Simulation summary

crystal; symmetry; expt.; theory; result
cubic Laves phase HfNi2; -; -; DFT (PBEsol); "lowest optical-branch frequency at the BZ center (negative for an imaginary mode) 88.20 cm⁻¹; orientation-averaged linear thermal expansion coefficient αL(300 K) 12.48 ppm/K; average Grüneisen parameter at 300 K 2.463; isobaric heat capacity at 300 K 73.68 J/(mol K); standard entropy at 298.15 K 107.40 J/(mol K)"
ordered W0.25Mo0.75; P4/mmm; -; DFT (PBEsol); "lowest optical-branch frequency at the BZ center (negative for an imaginary mode) 134.8 cm⁻¹; orientation-averaged linear thermal expansion coefficient αL(300 K) 4.890 ppm/K; α⊥c(300 K) 5.129 ppm/K; c-axis coefficient of thermal expansion (CTE) at 300 K 4.412 ppm/K; average Grüneisen parameter at 300 K 1.684; isobaric heat capacity at 300 K 23.85 J/(mol K)"
TaW2Mo; Pmmm; -; PET-OMAD-S (machine-learned potential); "lowest optical-branch frequency at the BZ center (negative for an imaginary mode) 139.2 cm⁻¹; orientation-averaged linear thermal expansion coefficient αL(300 K) 5.178 ppm/K; average Grüneisen parameter at 300 K 1.641; isobaric heat capacity at 300 K 95.24 J/(mol K); standard entropy at 298.15 K 130.96 J/(mol K)"
antifluorite dipotassium monosulfide (K2S); -; heat capacity 74.7 J/(mol K) (298 K); PET-OMAD-S (machine-learned potential); "lowest optical-branch frequency at the BZ center (negative for an imaginary mode) 125.0 cm⁻¹; orientation-averaged linear thermal expansion coefficient αL(300 K) 31.99 ppm/K; average Grüneisen parameter at 300 K 1.558; isobaric heat capacity at 300 K 75.69 J/(mol K); standard entropy at 298.15 K 119.16 J/(mol K)"